DFT results

DFT (r2SCAN) run on tetragonal V4Ti (space group P42/mnm, tetragonal) finished: net moment = 0.00 μB/atom
r²SCAN+rVV10 run on amorphous Hf59La22Ti19 oxide (remark: a learned potential made the glass) finished: harmonic heat capacity (100 K) = 0.136 J/(g K), harmonic heat capacity (150 K) = 0.201 J/(g K), harmonic heat capacity (200 K) = 0.251 J/(g K), harmonic heat capacity (250 K) = 0.289 J/(g K), harmonic heat capacity (300 K) = 0.316 J/(g K), harmonic heat capacity (400 K) = 0.350 J/(g K)
DFT (r2SCAN) run on Y2Zr4Al3N3 (space group C2/c) finished: mean Bader basin volume (Y) = 15.9 Å³, mean Bader basin volume (Zr) = 14.9 Å³, mean Bader basin volume (Al) = 25.7 Å³, mean Bader basin volume (N) = 13.2 Å³
r²SCAN+rVV10 run on orthorhombic BeCdTe2 (space group Pmc21, orthorhombic), at 600 kelvin finished: cubic forces at classical thermal displacements percent of harmonic = 29, four phonon percent of heat carrying phonons scattering = 23, tunnelling percent of conductivity = 2
r²SCAN shifted to the HSE06 gap run on orthorhombic calcium metaniobate (CaNb2O6) (space group Pbam, orthorhombic) finished: refractive index at long wavelengths = 2.13, electronic permittivity = 4.52, refractive index at 589 nm = 2.19, birefringence at long wavelengths = 0.120, birefringence at 589 nm = 0.140, Abbe number = 26; vs experimental value: CaNb2O6 (fersmite, Pbcn): refractive index = 2.18 (single crystal, greatest principal value)
r²SCAN+rVV10 run on KGdSiSe4 (space group P21) finished: net moment = 0.00 μB/atom
DFT (r2SCAN) run on MnCu3 (space group Pm-3m) finished: shear modulus = 54 GPa, Young's modulus = 142 GPa
DFT (r2SCAN) run on triclinic ruthenium tetraphosphide(111) slab, P-terminated, with P and Ru beneath finished: work function = 5.15 eV
r²SCAN+rVV10 run on rhombohedral Gd2(C3H2O6)3·6H2O (space group R32, rhombohedral) (remark: without LO-TO splitting) finished: top optical phonon = 3594 cm-1
r²SCAN+U run on Bi2NiO6 (space group Pnnm), at 300 K finished: lattice thermal conductivity = 13 W/(m K), isotopically pure lattice thermal conductivity = 13 W/(m K), lattice thermal conductivity in 100 nm grains = 6.8 W/(m K), lattice thermal diffusivity = 5.3 mm²/s, isochoric heat capacity = 2.50 MJ/(m³ K), heat capacity weighted anharmonic linewidth percent of frequency = 1.1
hybrid DFT (HSE06) run on AgMnCrS4 (space group Imma) finished: calculated band gap = 0.00 eV
DFT (r2SCAN) run on La3MnN5 (space group I4/mcm) finished: shear modulus = 67 GPa, Young's modulus = 173 GPa
r²SCAN+rVV10 run on orthorhombic C7H6AgNO2 (space group Pna21, orthorhombic) finished: volume = 9.9 Å³/atom
DFT (r2SCAN) run on orthorhombic Al5AuPtSr(011) slab (space group Imm2, orthorhombic), Al-terminated, with Au beneath and, on the other side, Sr-terminated, with Al and Pt beneath finished: mean surface energy = 1.36 J/m², mean tensile surface stress averaged over directions = 1.0 N/m
r²SCAN+rVV10 with HSE06 band edges run on Cs2CdSn3Se8 (space group P212121), Ba on Cs's site, site 4a at 0.24 0.18 0.16, in the growth that favours it most (remark: further charges may be stable) finished: formation energy with Fermi level in mid gap = 0.54 eV
DFT (r2SCAN) run on Sc3Hf2NbN6 (space group C2/m) finished: elastic constant (C11) = 481 GPa, elastic constant (C12) = 125 GPa, elastic constant (C13) = 141 GPa, elastic constant (C22) = 485 GPa, elastic constant (C23) = 143 GPa, elastic constant (C33) = 471 GPa
r²SCAN with HSE06 band edges run on cubic ZrMg6O8 (space group Fm-3m, cubic), aluminum substituting for zirconium (remark: further charges may be stable; The perfect crystal gains by a distortion that a defect or a carrier set off in another calculation, so it is probably unstable at 0 K, and these numbers are for the undistorted form; Its formation energy is below zero at every Fermi level, so either the crystal takes up this defect in bulk, or a competing phase that would limit it isn't listed) finished: zero phonon line (electron capture at charge 0) = 4.73 eV, relaxation energy (electron capture at charge 0) = 1.61 eV, mean phonon energy (electron capture at charge 0) = 62 meV, lower bound on the Huang Rhys factor (electron capture at charge 0) = 25.9, classical barrier to nonradiative capture (electron capture at charge 0) = 1.52 eV, emission peak if radiative (electron capture at charge 0) = 3.13 eV
DFT (PBEsol) run on monoclinic Al2Fe6NbSc3 (space group Cm, monoclinic) finished: calculated band gap = 0.00 eV
DFT (PBEsol) run on CsRb3HFBr2 (space group Pm) finished: mean electronic relative permittivity = 2.667, long-wavelength refractive index (mean over directions) = 1.633
DFT (r2SCAN) run on hexagonal PdYAs (space group P63mc, hexagonal) finished: states at the Fermi level = 0.12 per eV per atom
r²SCAN+rVV10 with HSE06 band edges run on Sb2Te2Se/WS2 van der Waals heterostructure finished: electron barrier from the lower sheet into the upper = -0.644 eV
DFT (r2SCAN) run on tetragonal AlPt6Hf (space group P4/mmm, tetragonal) finished: permittivity at 633 nm (ε1) = 4.6, permittivity at 633 nm (ε2) = 35
DFT (r2SCAN) run on Li3VO4 (space group Pmn21) finished: mean phonon frequency (Li) = 409 cm-1, mean phonon frequency (V) = 419 cm-1, mean phonon frequency (O) = 445 cm-1
DFT (r2SCAN) run on monoclinic GaMgLa4 (space group Pm, monoclinic) finished: nearest neighbours (La–La) = 3.18 Å, nearest neighbours (La–Ga) = 3.23 Å, nearest neighbours (La–Mg) = 3.46 Å